Calculated properties

DFT-LDA gives InAl4Sb5 [R3m] a unit cell volume (hexagonal axes, 30 atoms) of 882.1 Å³ and a volume per atom of 29.40 Å³.

PET-OMat-S (machine-learned potential) predicts that CdLi2GeTe4 [I-42m] has a unit cell volume (16 atoms) of 510.8 Å³ and a volume per atom of 31.93 Å³.

DFT (PBEsol) gives Fr2KBiH2F4 [I4/mmm] a unit cell volume of 441.0 Å³ and a number of formula units Z of 2.

r²SCAN+U gives V9SnO25 [P-1] a unit cell volume (Z = 2) of 876.4 Å³ and a volume per atom of 12.52 Å³.

r2SCAN meta-GGA gives tetragonal SiS2 [I-42d] a unit cell volume (12 atoms) of 268.2 Å³.

r²SCAN+rVV10 gives Ca2LaBi2OSe5 [P3m1] a unit cell volume (11 atoms) of 288.2 Å³.

PET-OMAD-S (machine-learned potential) predicts that Ni2ScSi2 [I4/mmm] has a unit cell volume (10 atoms) of 135.5 Å³ and a volume per atom of 13.55 Å³.

r²SCAN+rVV10 gives Li4RuH6 [R-3c] a unit cell volume (hexagonal axes, 66 atoms) of 553.1 Å³.